Calculated properties

formula & symmetry & functional & absorption of a small sphere in water (400 to 700 nm) [μm²/μm³] & absorption of a small sphere in water (700 to 1350 nm) [μm²/μm³] \\
\hline
Nb₃Mo₂Pd & P4/mmm & DFT-r2SCAN & 10 & 2.9 \\
Fe₈Si & I4/mmm & DFT-r2SCAN & 16 & 5.0 \\
Au2SnTe3 & Imm2 & r2SCAN+rVV10 & 12 & 6.8 \\
Nb₃Fe & Pm3̄n & DFT-r2SCAN & 11 & 2.3 \\
CaCu₂Al₂ & I4/mmm & DFT-r2SCAN & 32 & 3.5 \\
Mg₃Rh₃Ga₂ & Immm & DFT-r2SCAN & 19 & 5.4 \\
YScIn & I4mm & DFT-r2SCAN & 17 & 5.6 \\
SnSbAs2 & Cm & r2SCAN+rVV10 & 6.6 & 2.2 \\
V₃Fe₄Al & Pmmm & DFT-r2SCAN & 11 & 5.2 \\
BaGa2Sb2 & R-3m & r2SCAN+rVV10 & 9.0 & 1.7 \\
La2Pt4CuAl3 & P-4m2 & DFT-r2SCAN & 21 & 5.7 \\
Sc2NiCu3 & R-3m & DFT-r2SCAN & 19 & 5.3 \\